First-principles data

[r2SCAN] La2Ni4AuSb3 (P-4m2, tetragonal): energy above hull = 8 meV/atom, cohesive energy = 4.46 eV/atom, states at Fermi level = 0.46 per eV per atom, unenhanced Sommerfeld coefficient = 10.7 mJ/(mol K²), density = 9.03 g/cm³, formation energy with spin-orbit coupling = -0.704 eV/atom
[PBEsol+DMFT] corundum-type titanium(III) oxide (Ti2O3), uniaxial strain ε = +3% along [1-100]: electronic heat capacity coefficient γ = 5.125 mJ/(mol K²)
[r2SCAN] HfRh5P (P4/mmm, tetragonal): energy above hull = 13 meV/atom, cohesive energy = 6.07 eV/atom, states at Fermi level = 0.52 per eV per atom, unenhanced Sommerfeld coefficient = 8.61 mJ/(mol K²), density = 11.76 g/cm³, formation energy with spin-orbit coupling = -0.792 eV/atom
[r2SCAN+rVV10] monoclinic tantalum trisulfide (TaS3) (P2_1/m, monoclinic): isochoric heat capacity (50 K) = 16.4 J/(mol K), isochoric heat capacity (100 K) = 42.4 J/(mol K), isochoric heat capacity (200 K) = 75.2 J/(mol K), isochoric heat capacity (298 K) = 87.2 J/(mol K), isochoric heat capacity (600 K) = 96.4 J/(mol K), isochoric heat capacity (1000 K) = 98.4 J/(mol K)
[r2SCAN] Y3Au7Ga4 (C2/m, monoclinic): energy above hull = 14 meV/atom, cohesive energy = 4.08 eV/atom, states at Fermi level = 0.42 per eV per atom, unenhanced Sommerfeld coefficient = 13.9 mJ/(mol K²), density = 11.76 g/cm³, formation energy with spin-orbit coupling = -0.704 eV/atom
[r2SCAN] HfZrZn17 (R3m, rhombohedral): energy above hull = 11 meV/atom, cohesive energy = 2.11 eV/atom, states at Fermi level = 0.22 per eV per atom, unenhanced Sommerfeld coefficient = 9.9 mJ/(mol K²), density = 8.25 g/cm³, formation energy with spin-orbit coupling = -0.157 eV/atom
[PBEsol+DMFT] Cr3WTi2C6 (C2/m, monoclinic), uniaxial strain ε = -1.5% along [010]: electronic heat capacity coefficient γ = 42.10 mJ/(mol K²)
[r2SCAN] Y8SnGe5 (I-4, tetragonal): energy above hull = 12 meV/atom, cohesive energy = 4.95 eV/atom, states at Fermi level = 0.07 per eV per atom, unenhanced Sommerfeld coefficient = 2.2 mJ/(mol K²), density = 5.57 g/cm³, formation energy with spin-orbit coupling = -0.981 eV/atom
[r2SCAN] TmFe2B2 (I4/mmm, tetragonal): energy above hull = 39 meV/atom, states at Fermi level = 0.30 per eV per atom, unenhanced Sommerfeld coefficient = 3.55 mJ/(mol K²), density = 8.97 g/cm³, net moment without 4f moments = 3.26 μB per formula unit
[r2SCAN] TaPd3Pt4 (I4/mmm, tetragonal): energy above hull = 3 meV/atom, cohesive energy = 5.81 eV/atom, states at Fermi level = 0.61 per eV per atom, unenhanced Sommerfeld coefficient = 11.44 mJ/(mol K²), density = 17.35 g/cm³, formation energy with spin-orbit coupling = -0.430 eV/atom
[r2SCAN] YZnGa (P6_3mc, hexagonal): energy above hull = 0.0 meV/atom, cohesive energy = 3.49 eV/atom, states at Fermi level = 0.12 per eV per atom, unenhanced Sommerfeld coefficient = 0.87 mJ/(mol K²), density = 6.22 g/cm³
[r2SCAN+rVV10] HoInTe2 (R-3m, rhombohedral) (remark: 4f levels left out): energy above hull = 21 meV/atom, states at Fermi level = 0.018 per eV per atom, unenhanced Sommerfeld coefficient = 0.16 mJ/(mol K²), density = 6.76 g/cm³, formation energy with spin-orbit coupling = -1.112 eV/atom